DFT results

| Compound | Symmetry | System | Method | Remark | Result |
|---|---|---|---|---|---|
| ZnO | - | fluorine–nitrogen complex (FO–NO) | PBE0 | - | (0/+) charge transition level above the VBM 1.33 eV |
| MgHg2S3 | Imm2, #44 | holes | HSE06 + spin-orbit coupling | - | 900 K Seebeck coefficient when doped to 1e+18 carriers per cubic centimeter 714 μV/K; 900 K Seebeck coefficient when doped to 1e+19 carriers per cubic centimeter 516 μV/K; 900 K Seebeck coefficient when doped to 1e+20 carriers per cubic centimeter 323 μV/K; 900 K Seebeck coefficient when doped to 1e+21 carriers per cubic centimeter 152 μV/K |
| SrCrTcO6 | P312 | - | HSE06 | - | calculated minimum vertical gap between the valence and conduction bands 1.03 eV |
| U2SeS | R-3m, #166 | - | r2SCAN | - | density of states at the Fermi level with spin-orbit coupling 0.56 per eV per atom |
| Zr2Ni2AlBi | I-42d, #122 | holes | r²SCAN + spin-orbit coupling | The undoped crystal's own electrons and holes change the coefficient by 10 μV/K or more up to 10¹⁹ per cm³ at 600 K and up to 10²⁰ at 900 K, and the second set's often at heavier doping and lower temperature too. Those values, of which some even have their sign reversed, hang on the gap, and on giving electrons and holes the same relaxation time. HSE06 gives these bands a gap of 0.68 eV | 600 K Seebeck coefficient when doped to 1e+18 carriers per cubic centimeter 83 μV/K; 600 K Seebeck coefficient when doped to 1e+19 carriers per cubic centimeter 582 μV/K; 600 K Seebeck coefficient when doped to 1e+20 carriers per cubic centimeter 403 μV/K; 600 K Seebeck coefficient when doped to 1e+21 carriers per cubic centimeter 209 μV/K |
| YCr2AsO8 | Cm, #8 | - | r²SCAN+U | - | calculated density 4.06 g/cm^3; ΔE vs. competing phases 297 meV per atom |
| LaYGaSn | Amm2, #38 | - | r2SCAN | - | unscreened plasma frequency 2.25 eV; rms electron group velocity at EF 3.69 ×10⁵ m/s; ρλ 38.2 ×10⁻¹⁶ Ω m²; plasma frequency along the direction where it is lowest 0.91 eV; largest principal value of ωp 3.58 eV; product of bulk resistivity and mean free path (ρ0λ) along the optimal axis 15.6 ×10⁻¹⁶ Ω m² |
| Pd2Cu10AgAu11 | P4mm, #99 | - | r2SCAN | - | formation enthalpy -0.06 eV per atom |
| SnVO4 | Cmmm, #65 | - | r²SCAN+U+rVV10 | - | site magnetic moment (max.) 0.83 μ_B; spontaneous magnetization 0.18 T; magnetic energy difference ΔE = E_other − EFM (lowest-energy other order) 1 meV per magnetic atom |
| YInW2N6 | P31m | - | r2SCAN | - | average volume per atom 12.8 Å3/atom |
| GeP2S6 | R3, #146 | - | r²SCAN+rVV10 | - | highest phonon frequency ω_max 591 cm^-1; highest Γ-point LO phonon wavenumber 587 cm^-1; mean vibrational frequency 271 cm^-1; Debye temperature θD from the average phonon frequency 520 K; largest phonon band gap 95 cm^-1; ZPE 50.4 meV per atom |
| W5Mo3 | R32, #155 | - | MACE-MPA-0 (machine-learned potential) | - | bulk modulus B 260 GPa |